Computed values

Mg4RhAg2 (R-3m) | r2SCAN | energy above hull (E$_{hull}$) 62 meV per atom | atomization energy per atom 2.82 eV/atom | DOS at the Fermi level 0.40 per eV per atom | bare Sommerfeld coefficient 6.58 mJ/(mol K²) | ρ$_{calc}$ 5.26 g cm⁻³
ordered CaSn$_{0.5}$Ge$_{0.5}$ (P2$_1$/m) | r2SCAN | energy above hull (E$_{hull}$) 17 meV per atom | atomization energy per atom 3.56 eV/atom | DOS at the Fermi level 0.38 per eV per atom | bare Sommerfeld coefficient 1.80 mJ/(mol K²) | ρ$_{calc}$ 4.10 g cm⁻³ | ΔE$_f$ with SOC -0.737 eV/atom
Sr$_2$GaBiSb (Pmmn) | r2SCAN+rVV10 | energy above hull (E$_{hull}$) 79 meV per atom | atomization energy per atom 3.30 eV/atom | DOS at the Fermi level 0.35 per eV per atom | bare Sommerfeld coefficient 4.10 mJ/(mol K²) | ρ$_{calc}$ 5.71 g cm⁻³ | ΔE$_f$ with SOC -0.849 eV/atom
TiCoCuIn (F$\bar{4}$3m) | r2SCAN | energy above hull (E$_{hull}$) 62 meV per atom | atomization energy per atom 4.10 eV/atom | DOS at the Fermi level 0.44 per eV per atom | bare Sommerfeld coefficient 4.16 mJ/(mol K²) | ρ$_{calc}$ 8.11 g cm⁻³
Ba$_2$MoN$_3$ (Cmce) | r2SCAN | energy above hull (E$_{hull}$) 32 meV per atom | atomization energy per atom 5.01 eV/atom | DOS at the Fermi level 0.37 per eV per atom | bare Sommerfeld coefficient 5.28 mJ/(mol K²) | ρ$_{calc}$ 5.80 g cm⁻³
CaLaIn (P3m1) | r2SCAN | energy above hull (E$_{hull}$) 81 meV per atom | atomization energy per atom 3.29 eV/atom | DOS at the Fermi level 0.13 per eV per atom | bare Sommerfeld coefficient 0.90 mJ/(mol K²) | ρ$_{calc}$ 5.01 g cm⁻³
HfPdGa (P$\bar{6}$2c) | r2SCAN | energy above hull (E$_{hull}$) 5 meV per atom | atomization energy per atom 5.18 eV/atom | DOS at the Fermi level 0.34 per eV per atom | bare Sommerfeld coefficient 2.43 mJ/(mol K²) | ρ$_{calc}$ 11.52 g cm⁻³ | ΔE$_f$ with SOC -0.749 eV/atom
Ag$_6$Au$_2$Ga (C2/m) | r2SCAN | energy above hull (E$_{hull}$) 61 meV per atom | atomization energy per atom 3.01 eV/atom | DOS at the Fermi level 0.27 per eV per atom | bare Sommerfeld coefficient 5.76 mJ/(mol K²) | ρ$_{calc}$ 11.82 g cm⁻³ | ΔE$_f$ with SOC -0.018 eV/atom
TiRh$_4$ (I4/m) | r2SCAN | energy above hull (E$_{hull}$) 74 meV per atom | atomization energy per atom 5.76 eV/atom | DOS at the Fermi level 0.66 per eV per atom | bare Sommerfeld coefficient 7.80 mJ/(mol K²) | ρ$_{calc}$ 10.92 g cm⁻³
rock salt cerium phosphide (CeP) | r2SCAN+rVV10 | energy above hull (E$_{hull}$) 0.0 meV per atom | atomization energy per atom 5.68 eV/atom | DOS at the Fermi level 1.22 per eV per atom | bare Sommerfeld coefficient 5.76 mJ/(mol K²) | ρ$_{calc}$ 5.55 g cm⁻³ [lab value: density 5.56 g/cm³ (X-ray)]
Y5Co2B6 (R-3m) | r2SCAN | energy above hull (E$_{hull}$) 0.0 meV per atom | atomization energy per atom 5.69 eV/atom | DOS at the Fermi level 0.35 per eV per atom | bare Sommerfeld coefficient 10.8 mJ/(mol K²) | ρ$_{calc}$ 5.31 g cm⁻³
Ti2CuAu (P4mm) | r2SCAN | energy above hull (E$_{hull}$) 6 meV per atom | atomization energy per atom 4.49 eV/atom | DOS at the Fermi level 0.52 per eV per atom | bare Sommerfeld coefficient 4.84 mJ/(mol K²) | ρ$_{calc}$ 9.56 g cm⁻³ | ΔE$_f$ with SOC -0.336 eV/atom
Y$_2$AgIn$_8$ (P4/mmm) | r2SCAN | energy above hull (E$_{hull}$) 24 meV per atom | atomization energy per atom 3.13 eV/atom | DOS at the Fermi level 0.37 per eV per atom | bare Sommerfeld coefficient 9.5 mJ/(mol K²) | ρ$_{calc}$ 7.40 g cm⁻³
Sc$_2$ZrCo (Cmcm) | r2SCAN | energy above hull (E$_{hull}$) 52 meV per atom | atomization energy per atom 4.74 eV/atom | DOS at the Fermi level 0.81 per eV per atom | bare Sommerfeld coefficient 7.64 mJ/(mol K²) | ρ$_{calc}$ 4.95 g cm⁻³
TiVMoCo (F$\bar{4}$3m) | r2SCAN | energy above hull (E$_{hull}$) 102 meV per atom | atomization energy per atom 5.10 eV/atom | DOS at the Fermi level 0.39 per eV per atom | bare Sommerfeld coefficient 3.64 mJ/(mol K²) | ρ$_{calc}$ 7.75 g cm⁻³
Sc$_3$Fe$_8$Zn (R3m) | r2SCAN | energy above hull (E$_{hull}$) 58 meV per atom | atomization energy per atom 4.34 eV/atom | DOS at the Fermi level 0.51 per eV per atom | bare Sommerfeld coefficient 14.4 mJ/(mol K²) | ρ$_{calc}$ 6.30 g cm⁻³